* monoclinic Ti6VGa5 (P2/m, #10): r2SCAN titanium 3d occupation number per atom 2.9, occupied Ti 3d band centre relative to EF -1.60 eV, vanadium 3d occupation number per atom 3.9, occupied V 3d band centre relative to EF -1.52 eV, gallium 4s occupation number per atom 1.1, occupied Ga 4s band centre relative to EF -6.94 eV
* trigonal CaHfZrN3 (P-3m1, #164): r2SCAN ΔEf -1.8 eV per atom
* Re3N (P-6m2): r2SCAN reflection dip wavelength λ_dip 490 nm, reflectivity at the dip wavelength 48 %
* orthorhombic Zr3SiC (Cmcm, #63), neutral C monovacancy, C-rich conditions: r2SCAN defect formation energy (no ionic relaxation) 2.68 eV, change in net magnetisation 0.0 μB
* bixbyite In2O3 (Ia-3): r2SCAN, harmonic highest frequency in the r²SCAN phonon dispersion 623 cm-1, lowest cell-doubling phonon frequency (r2SCAN, negative if imaginary) 65 cm-1, band-edge frequency ratio f_upper/f_lower of the first phononic bandgap calculated with r2SCAN (1 if no gap exists) 1.12, CV per unit volume at 298 K (r²SCAN, harmonic) 2.51 MJ/(m³·K)
* tetragonal MgInAlTe4 (I-4, #82): r2SCAN (remark: signs depend on the cell's orientation) nonlinear optical coefficient d14 49.2 pm/V, nonlinear optical coefficient d31 -17.0 pm/V
* monoclinic CuInMo2O8 (C2/c, #15): r2SCAN bulk modulus of elasticity 129 GPa
* monoclinic BaMg2Si2O7 (C2/c, #15): r2SCAN calculated smallest direct gap 5.53 eV
* cubic RbF(100)/tetragonal PbTiO3(100): r2SCAN+rVV10 with HSE06 band edges valence band step from the substrate to the film -3.64 eV, conduction band step from the substrate to the film 1.24 eV
* orthorhombic CaSnO3(010) with a monoclinic Pd7Se2(001) overlayer: r2SCAN+rVV10 (remark: this method failed a lab check: work of separation) work of interfacial separation 1.57 J/m²
* orthorhombic Bi2O2(SeO4) (Ccce, #68), O monovacancy, 16i site at (0.16, 0.18, 0.41): r2SCAN with HSE06 band edges (remark: further charges may be stable) charge-state transition level (2+/0) referenced to the VBM 1.14 eV, charge-state transition level (2+/0) under the CBM 2.39 eV
* monoclinic Ga3AlN4 (Cm, #8): r2SCAN maximum phonon frequency 796 cm-1, highest long-wavelength LO phonon frequency ωLO 796 cm-1, first moment of the normalized phonon density of states 448 cm-1, first-moment Debye temperature 859 K, width of the widest forbidden frequency range between phonon bands 76 cm-1, energy of zero-point lattice vibrations 83.3 meV atom⁻¹